## Zr2Hf3N4 [No. 12], (110) facet, 9.0 Å thick film
DFT-PBEsol results
surface formation energy: 2.84 J m⁻²